Simulation summary

NaGaGe2O6 in C2/c, no. 15 by DFT-r2SCAN -> B 92.9 GPa
Ba2AuIn3 in Cm, no. 8 by DFT-r2SCAN -> B 36.0 GPa
dicalcium hexaborate in P21/c, no. 14 by DFT-r2SCAN -> B 90.9 GPa
Rb2NaTmCl6 in Fm-3m, no. 225 by r²SCAN+rVV10 -> B 25.5 GPa
Nb3Sb3O13 in Cm, no. 8 by DFT-r2SCAN -> B 98.2 GPa
TeSO5 in P-1, no. 2 by r²SCAN+rVV10 -> B 42.0 GPa
Y5Mg4Zn in P4/mmm by DFT-r2SCAN -> B 46.7 GPa
zinc aluminum selenide in Fd-3m, no. 227 by DFT-r2SCAN -> B 75.8 GPa [expt.: ZnAl2Se4 (defect chalcopyrite, I-4): bulk modulus = 43.7 GPa (second-order Birch-Murnaghan fit, high-pressure X-ray diffraction)]
Ca3In2P4 in Pnnm by DFT-r2SCAN -> B 53.0 GPa
Ca4TiSn3Si4O20 in P-1 by DFT-r2SCAN -> B 120 GPa
AgCdO2 in C2/m, no. 12 by DFT-r2SCAN -> B 125 GPa
L21 Co2VGa by DFT-r2SCAN -> B 211 GPa